With PBEsol, we obtain for tetragonal ZnPd2Fe (I4/mmm, #139) (spins up-down-up-down) a magnetic moment per atom of 0.00 Bohr magnetons per atom.
Calculations on tetragonal LiNi5P (P4/mmm, #123) with r2SCAN+rVV10 yield a magnetic moment per atom of 0.16 Bohr magnetons per atom.
With PBEsol, we obtain for NiO (R-3m) (+1.5% uniaxial strain along [1-100], other dimensions held) a magnetic moment per atom of 0.00 Bohr magnetons per atom.
With r2SCAN, we obtain for monoclinic CoY2Sb (P21/m, #11) a magnetic moment per atom of 0.00 Bohr magnetons per atom.
With r2SCAN, we obtain for tetragonal GaRu3V2 (P4/mmm, #123) a magnetic moment per atom of 0.12 Bohr magnetons per atom.
With r2SCAN, we obtain for monoclinic samarium pyrosilicate (P21/c, #14) (remark: 4f moments left out) a magnetic moment per atom of 0.00 Bohr magnetons per atom.
With r2SCAN, we obtain for Gd3Ni2Rh2Si4 (Immm) a magnetic moment per atom of 0.00 Bohr magnetons per atom.
Calculations on cubic InCu6NaO8 (Pm-3, #200) with r2SCAN yield a magnetic moment per atom of 0.00 Bohr magnetons per atom.
Calculations on trigonal Pt4Pd7Rh (P-3m1, #164) with r2SCAN yield a magnetic moment per atom of 0.38 Bohr magnetons per atom.
With PBEsol+SOC, we obtain for V2Sn3Se10 (P-3m1) a magnetic moment per atom of 0.15 Bohr magnetons per atom.
Calculations on hexagonal GaCuU (P63/mmc, #194) with PBEsol yield a magnetic moment per atom of 0.84 Bohr magnetons per atom.
Calculations on triclinic CoGeS4 (P1, #1) with r2SCAN+rVV10 (remark: the magnetic order is undecided) yield a magnetic moment per atom of 0.03 Bohr magnetons per atom.
Calculations on tetragonal Ga4Co5Mn (P4/mmm, #123) with r2SCAN yield a magnetic moment per atom of 0.48 Bohr magnetons per atom.
With r2SCAN0, we obtain for Mg2NbO2F3 (Pmn21) a magnetic moment per atom of 0.00 Bohr magnetons per atom.
With r2SCAN, we obtain for Ni2Pd3Au (Cmmm) a magnetic moment per atom of 0.42 Bohr magnetons per atom.
With r2SCAN+U+rVV10, we obtain for triclinic FeKH4P4O14 (P-1, #2) a magnetic moment per atom of 0.00 Bohr magnetons per atom.